Calculated properties

Calculations on β-CaGe2 with DFT-r2SCAN yield a real part of the relative permittivity at 633 nm of 20 and an optical dielectric constant (imaginary part, 633 nm) of 13.

With DFT-r2SCAN, we obtain for Au4SnSb3 [#44] a real part of the relative permittivity at 633 nm of -17 and an optical dielectric constant (imaginary part, 633 nm) of 20.

With DFT-r2SCAN, we obtain for Pt2AlCrO8 [Immm] a real part of the relative permittivity at 633 nm of 6.1 and an optical dielectric constant (imaginary part, 633 nm) of 2.7.

Calculations on CaLaMg4Ir2 [#38] with DFT-r2SCAN yield a real part of the relative permittivity at 633 nm of -2.1 and an optical dielectric constant (imaginary part, 633 nm) of 15.

Calculations on ordered SrPd2Sb1.5As0.5 [#115] with DFT-r2SCAN yield a real part of the relative permittivity at 633 nm of -7.3 and an optical dielectric constant (imaginary part, 633 nm) of 8.0.

Calculations on CaAuGa [#187] with DFT-r2SCAN yield a real part of the relative permittivity at 633 nm of -13 and an optical dielectric constant (imaginary part, 633 nm) of 17.

Calculations on Y3Ga4Al4 [#71] with DFT-r2SCAN yield a real part of the relative permittivity at 633 nm of 3.1 and an optical dielectric constant (imaginary part, 633 nm) of 26.

With DFT-r2SCAN, we obtain for Sc4AsP2Se [#10] a real part of the relative permittivity at 633 nm of 8.6 and an optical dielectric constant (imaginary part, 633 nm) of 8.7.

Calculations on CaIr3Ge2 [#191] with DFT-r2SCAN yield a real part of the relative permittivity at 633 nm of -4.3 and an optical dielectric constant (imaginary part, 633 nm) of 15.

With DFT-r2SCAN, we obtain for YMg5Sn6 [#12] a real part of the relative permittivity at 633 nm of -6.5 and an optical dielectric constant (imaginary part, 633 nm) of 22.

Calculations on ScRhAl [#62] with DFT-r2SCAN yield a real part of the relative permittivity at 633 nm of 1.2 and an optical dielectric constant (imaginary part, 633 nm) of 18.

Calculations on Sr2PdGa3Al4 [#115] with DFT-r2SCAN yield a real part of the relative permittivity at 633 nm of 8.6 and an optical dielectric constant (imaginary part, 633 nm) of 21.

Calculations on MgIn2Ga4 [#65] with DFT-r2SCAN yield a real part of the relative permittivity at 633 nm of -44 and an optical dielectric constant (imaginary part, 633 nm) of 25.

Calculations on La2Pt4Ga3 [#64] with DFT-r2SCAN yield a real part of the relative permittivity at 633 nm of -0.98 and an optical dielectric constant (imaginary part, 633 nm) of 16.

With DFT-r2SCAN, we obtain for Ba2Ag3P4 [#72] a real part of the relative permittivity at 633 nm of 11 and an optical dielectric constant (imaginary part, 633 nm) of 5.1.

Calculations on NbV3Mn4 [#47] with DFT-r2SCAN yield a real part of the relative permittivity at 633 nm of 6.7 and an optical dielectric constant (imaginary part, 633 nm) of 19.

Calculations on La8CO4N3 [#166] with DFT-r2SCAN yield a real part of the relative permittivity at 633 nm of 0.81 and an optical dielectric constant (imaginary part, 633 nm) of 2.0.

Calculations on TiCuB [#63] with DFT-r2SCAN yield a real part of the relative permittivity at 633 nm of 7.5 and an optical dielectric constant (imaginary part, 633 nm) of 20.

Calculations on PtAu2In2Bi2 [#12] with r2SCAN+rVV10 yield a real part of the relative permittivity at 633 nm of -12 and an optical dielectric constant (imaginary part, 633 nm) of 29.

With DFT-r2SCAN, we obtain for Ca5Ag3 [#140] a real part of the relative permittivity at 633 nm of -11 and an optical dielectric constant (imaginary part, 633 nm) of 6.3.

Calculations on Ca2Zn3 [Immm] with DFT-r2SCAN yield a real part of the relative permittivity at 633 nm of -14 and an optical dielectric constant (imaginary part, 633 nm) of 13.

Calculations on Y2IrGa [#123] with DFT-r2SCAN yield a real part of the relative permittivity at 633 nm of 2.0 and an optical dielectric constant (imaginary part, 633 nm) of 14.

Calculations on Ba3Mg4Sn4 [#71] with DFT-r2SCAN yield a real part of the relative permittivity at 633 nm of 18 and an optical dielectric constant (imaginary part, 633 nm) of 25.

Calculations on MoIr2Ge3 [#26] with DFT-r2SCAN yield a real part of the relative permittivity at 633 nm of 4.7 and an optical dielectric constant (imaginary part, 633 nm) of 16.

Calculations on YScPtCu [#38] with DFT-r2SCAN yield a real part of the relative permittivity at 633 nm of -4.6 and an optical dielectric constant (imaginary part, 633 nm) of 11.

With DFT-r2SCAN, we obtain for Hf2Zn3Ga3 [Pmmm] a real part of the relative permittivity at 633 nm of 16 and an optical dielectric constant (imaginary part, 633 nm) of 24.

Calculations on La6CoIn2C [#148] with DFT-r2SCAN yield a real part of the relative permittivity at 633 nm of 4.3 and an optical dielectric constant (imaginary part, 633 nm) of 19.

Calculations on Ti6Ge5 [Ibam] with DFT-r2SCAN yield a real part of the relative permittivity at 633 nm of 4.2 and an optical dielectric constant (imaginary part, 633 nm) of 22.

Calculations on Sc2RuAg [#123] with DFT-r2SCAN yield a real part of the relative permittivity at 633 nm of -1.3 and an optical dielectric constant (imaginary part, 633 nm) of 14.

Calculations on La6Si2PBr3 [#12] with r2SCAN+rVV10 yield a real part of the relative permittivity at 633 nm of 3.8 and an optical dielectric constant (imaginary part, 633 nm) of 4.9.

Calculations on Ba2AuZn3In4 [#115] with DFT-r2SCAN yield a real part of the relative permittivity at 633 nm of -7.8 and an optical dielectric constant (imaginary part, 633 nm) of 17.

Calculations on Mn2WAl [#123] with DFT-r2SCAN yield a real part of the relative permittivity at 633 nm of -5.5 and an optical dielectric constant (imaginary part, 633 nm) of 26.